Simulation summary

## intermetallic Cu5Al (P-62m, #189), (10-10) surface, 15.3 Å slab
r²SCAN results
surface energy: 1.85 J/m2

## ruthenium arsenide (RuAs) (Pnma, #62), (101) surface
r²SCAN results
surface energy: 1.26 J/m2

## spinel magnesium ferrite, (311) surface
r2SCAN+U results
remark: may be polar
surface energy: 1.52 J/m2

## n = 3 Ruddlesden-Popper Ti3Ca4O10, (001) surface, terminated by O over Ca
r²SCAN results
surface energy: 0.92 J/m2

## pyrite-type palladium pernitride, (110) surface
r²SCAN results
surface energy: 0.36 J/m2

## NiAl2 (I4/mmm), (100) surface, 10.0 Å film
LDA results
remark: doubtful: it includes the strain energy of another functional's geometry
surface energy: 1.75 J/m2

## HfSnSe3 (R-3), (01-15) surface
r2SCAN+rVV10 results
surface energy: 0.38 J/m2

## vanadium palladium silver sulfide V2PdAgS4 (P-3m1, #164), (11-20) surface, 6.2 Å slab
r2SCAN+rVV10 results
remark: doubtful: it includes the strain energy of another functional's geometry
surface energy: 1.27 J/m2

## K3H2F (Immm), (100) surface, 9.7 Å film
HSE06 results
surface energy: 0.34 J/m2

## barium strontium carbide BaSrC3 (P21/m, #11), (010) surface
r2SCAN+rVV10 results
surface energy: 0.60 J/m2

## barium tantalum tungsten oxide Ba5Ta2W2O13 (Cmcm, #63), (010) surface
r²SCAN results
surface energy: 0.51 J/m2

## intermetallic BaCu2In (P63/mmc, #194), (10-10) surface, 7.8 Å slab
PBEsol results
surface energy: 0.97 J/m2

## potassium tritelluride (K2Te3) (Pnma, #62), (001) surface
r2SCAN+rVV10 results
surface energy: 0.28 J/m2

## cobalt palladium silicide CoPd3Si8 (Pm-3m, #221), (110) surface, spin-restricted
PBEsol results
surface energy: 1.20 J/m2

## KRbBrI (P4/mmm, #123), (110) surface, 10.4 Å slab
PBEsol results
surface energy: 0.10 J/m2

## cadmium zinc sulfide CdZnS2 (Pmc21, #26), (010) surface, 6.9 Å slab
Stillinger-Weber (force field) results
surface energy: 0.84 J/m2

## barium silver oxide Ba6AgO2 (C2/c, #15), (22-1) surface
r²SCAN results
surface energy: 0.31 J/m2

## silver ruthenium oxide AgRuO3 (R-3, #148), (10-14) surface, terminated by O over O and RuO
r²SCAN results
surface energy: 0.76 J/m2

## W2ReC3 (P-62c), (11-22) surface
r²SCAN results
surface energy: 3.82 J/m2

## yttrium rhodium silicide Y2RhSi2 (C2/m, #12), (001) surface, terminated by Y over Si
r²SCAN results
surface energy: 1.30 J/m2

## intermetallic FePt5 (P-62m, #189), (10-10) surface, 4.1 Å slab
MEAM (force field) results
surface energy: 2.42 J/m2

## silver mercury zinc bromide Ag2HgZnBr4 (I-42m, #121), (110) surface
r²SCAN results
surface energy: 0.02 J/m2

## ferrous nitrate (Fe(NO3)2) (Pbca, #61), (010) surface
r2SCAN+U+rVV10 results
surface energy: 0.41 J/m2

## BeCN2 (I-42d, #122), (110) surface, 5.4 Å slab
r2SCAN+D4 results
remark: doubtful: it includes the strain energy of another functional's geometry
surface energy: 0.44 J/m2

## manganese zinc nitride MnZn2N3 (Cmc21, #36), (100) surface, 4.7 Å slab
WC results
remark: not the ground state; doubtful: it includes the strain energy of another functional's geometry
surface energy: 1.37 J/m2

## half-Heusler PdZrGe, (111) surface
r2SCAN+rVV10 results
surface energy: 2.07 J/m2

## manganese gallate (MnGa2O4) (C2/m, #12), (010) surface, 7.5 Å slab
r2SCAN+rVV10 results
remark: not the ground state; doubtful: it includes the strain energy of another functional's geometry
surface energy: 1.55 J/m2

## kappa-AlCo3C (Pm-3m, #221), (111) surface, terminated by half a layer of C over Co3Al
r²SCAN results
surface energy: 2.39 J/m2

## intermetallic Fe7GaAl4 (Cm, #8), (11-2) surface
r²SCAN results
surface energy: 1.97 J/m2

## intermetallic RbTl2Sn2 (I4/mmm, #139), (213) surface
r2SCAN+rVV10 results
surface energy: 0.50 J/m2

## nickel zinc phosphide NiZnP (P4/nmm, #129), (111) surface, spin-restricted
r²SCAN results
surface energy: 0.94 J/m2

## BeCu2SiTe4 (I-42m, #121), (103) surface
r2SCAN+rVV10 results
surface energy: 0.61 J/m2